Simulation summary

| Formula | System | Theory | Remark | Result |
|---|---|---|---|---|
| As_Si at the A-type CoSi2/Si(111) interface | 1.95×10¹⁴/cm² | r2SCAN | the contact is strongly strained; an idealized interface; this method failed its lab check | E(Si site, bulk CoSi2) − E(main interface site) 0.51 eV |
| Se impurity on a mixed (Ge,Si) site at the interface between NiSi0.5Ge0.5(010) and Si0.5Ge0.5(001) | 1.62×10¹⁴/cm² | r2SCAN | a nearly equal site gives another shift; an idealized interface; this method failed its lab check | total energy with the impurity replacing Si in the first atomic layer of NiSi0.5Ge0.5 minus that with it at the main interface site 0.00 eV; energy difference ΔE (Ge site in the 2nd NiSi0.5Ge0.5 atomic plane minus main interfacial site) 0.11 eV; E(Ge site, bulk NiSi0.5Ge0.5) − E(main interface site) 0.59 eV |
| O as an interstitial at the interface of NiGe(010) on Ge(001) | 1.55×10¹⁴ per cm² | HSE06 | another sort of site lies lower; an idealized interface; the same calculation in r2SCAN failed its lab check | E_rel of an interstitial in bulk Ge vs. the main interface site 0.40 eV; energy at an interstitial site in the interface with respect to the main interfacial site 0.00 eV; total energy with the impurity replacing Ge in the first atomic layer of NiGe minus that with it at the main interface site -0.20 eV; E_rel of an interstitial in the NiGe interior vs. the main interface site 1.91 eV |
| Te_As at the Au(001)/GaAs(001) interface | 1.56×10¹⁴/cm² | r2SCAN | a lone dopant may differ; an idealized interface; this method failed its lab check on Si and Ge | E(As site, bulk GaAs) − E(main interface site) 1.05 eV; energy change on moving the impurity from the main interface site to the arsenic site in the eighth atomic layer of GaAs 0.81 eV; energy on the As site in the fourth atomic layer of GaAs relative to the main interface site 0.34 eV; energy difference ΔE (As site in the 2nd GaAs atomic plane minus main interfacial site) 0.00 eV |